| formula | symmetry | theory | result |
|---|---|---|---|
| LaAu6Ga4 | P-6m2, no. 187 | r2SCAN | cell volume (Z = 1) 205.6 Å³ |
| Pb5Hf3Ti2O15 | R3m, no. 160 | HSE06 | unit-cell volume (hexagonal axes) 1009 Å³; number of formula units Z 3 |
| C4H2KN5O6 | P2_1/c, no. 14 | r2SCAN+rVV10 | conventional cell volume (72 atoms) 803.5 Å³; volume per atom 11.16 Å³ |
| Mo4S3Se2Te3 | P3m1, no. 156 | optB88-vdW | unit cell volume (12 atoms) 267.5 Å³ |
| Lu2BeO4 | Fd-3m, no. 227 | r2SCAN | unit cell volume 665.3 Å³; number of atoms in the cell 56 |
| BaSrTi2O6 | Pm | PET-OMAD-S (machine-learned potential) | cell volume V 122.7 Å³; number of atoms in the cell 10 |
| CuAgO | Cmme | r2SCAN | unit-cell volume 181.9 Å³; number of formula units Z 4 |
| NaMnPO4·H2O | Pmn21 | r2SCAN+U+rVV10 | unit cell volume (20 atoms) 207.6 Å³; volume per atom 10.38 Å³ |
| Pb2HgSe3 | P-3m1, no. 164 | PET-OMat-S (machine-learned potential) | unit-cell volume 336.6 Å³; number of atoms in the cell 12; volume per atom 28.05 Å³ |
| UZr4N5 | I4/m | r2SCAN | cell volume 250.2 Å³; number of atoms in the cell 20 |
| tetragonal BaO2 | - | r2SCAN | conventional cell volume 99.66 Å³; number of formula units Z 2 |
| Y4In2O9 | Cm, no. 8 | SevenNet-0+D3(BJ) (machine-learned potential) | unit cell volume 404.3 Å³; number of formula units Z 2 |
| MnTe | Pnma, no. 62 | r2SCAN+rVV10 | unit-cell volume (Z = 4) 238.2 Å³ |
| LuGaO3 | Imma, no. 74 | WC | conventional cell volume (20 atoms) 219.7 Å³ |
| PtRuGeSi | Pmc21 | SevenNet-0 (machine-learned potential) | unit cell volume 123.6 Å³; number of formula units Z 2 |
| V2Mo2SeTe7 | P3m1, no. 156 | rev-vdW-DF2 | volume of the unit cell (12 atoms) 294.7 Å³ |
| OsAlGe | P4mm, no. 99 | r2SCAN | conventional cell volume (3 atoms) 49.02 Å³ |
| PbZnS2 | P6_3mc, no. 186 | PET-OMat-S (machine-learned potential) | conventional cell volume (8 atoms) 216.3 Å³; volume per atom 27.04 Å³ |
| CoFe | Pm-3m, no. 221 | PBEsol | volume of the conventional unit cell (2 atoms) 21.88 Å³ |
| ScHf3Al12 | P4mm, no. 99 | SevenNet-l3i5 (machine-learned potential) | unit cell volume (16 atoms) 276.9 Å³ |
| CuGe2Sb2 | Pm, no. 6 | r2SCAN+rVV10 | unit-cell volume 1888 Å³; number of formula units Z 16; volume per atom 23.60 Å³ |
| NbGaB | Cmcm, no. 63 | r2SCAN | volume of the conventional unit cell 152.3 Å³; number of formula units Z 4; volume per atom 12.69 Å³ |
| Sr4Pd4O11 | P1, no. 1 | r2SCAN | cell volume (Z = 1) 248.0 Å³; volume per atom 13.05 Å³ |
| PbMgAu2S4 | I-4, no. 82 | r2SCAN+rVV10 | cell volume 383.7 Å³; number of formula units Z 2 |
| zinc blende GaSb | - | PBE | cell volume V (8 atoms) 243.6 Å³ |
| LuCuBi2 | P4/nmm, no. 129 | HSE06 | volume of the unit cell (Z = 2) 192.5 Å³ |
| ZrPtAl | Pnma | r2SCAN | cell volume 212.6 Å³; number of atoms in the cell 12 |
| kesterite Cu2ZnSiSe4 | - | r2SCAN | conventional cell volume 338.1 Å³; number of atoms in the cell 16; volume per atom 21.13 Å³ |
| ordered Al0.25Ga0.75 | Pm-3m, no. 221 | PET-OMat-S (machine-learned potential) | cell volume V 72.96 Å³; number of atoms in the cell 4 |
| CaPt2Zn9 | I4_1/amd, no. 141 | r2SCAN | unit-cell volume (48 atoms) 761.8 Å³ |
| rock salt LaSe | - | PBE+D3 | unit-cell volume (Z = 4) 223.6 Å³ |
| MoPAs | Cmc21 | PBE | unit-cell volume 191.7 Å³; number of formula units Z 4 |